Simulation summary

## inverse perovskite Sr3GeO (100) surface (Pnma, #62), 14.2 Å thick film
r²SCAN+D3(BJ)-ATM results
calculated band gap: 0.18 eV

## NbGaF6 (P312, #149)
HSE06 results
calculated band gap: 4.27 eV

## KErP4O12 (P21)
HSE06 results
remark: 4f levels left out
calculated band gap: 7.42 eV

## B5C2 (Aea2, #41)
HSE06 results
calculated band gap: 4.09 eV

## ordered Ge0.5Si0.5Te (R3m, #160)
HSE06 results
calculated band gap: 0.42 eV

## ReSbOF10 (Cmmm, #65)
HSE06 results
calculated band gap: 4.37 eV

## FrSb2 (C2/m, #12)
HSE06 results
calculated band gap: 0.97 eV

## YTiRuAg (P4mm), on the lattice of YScRuAg
r2SCAN results
calculated band gap: 0.00 eV

## AlAgSiO4 (I-4, #82)
r2SCAN results
calculated band gap: 2.74 eV

## calcium gallate (CaGa2O4) (P21, #4)
r²SCAN+rVV10 results
calculated band gap: 3.59 eV

## SiS2-type beryllium bromide
HSE06 results
calculated band gap: 6.54 eV

## Ru3Ir5 (P4/mmm, #123)
HISS results
calculated band gap: 0.00 eV

## CuPd5 (P-62m, #189)
HSEsol results
calculated band gap: 0.00 eV

## rock-salt lead telluride (Fm-3m, #225)
r²SCAN+rVV10 results
calculated band gap: 1.02 eV
lab value: band gap = 0.31 eV (rock salt, 300 K)

## NpLiK2Br6 (P21/c, #14)
r²SCAN+U results
calculated band gap: 2.82 eV

## Sc4PdAu2Ga (R-3m)
r²SCAN-L results
calculated band gap: 0.00 eV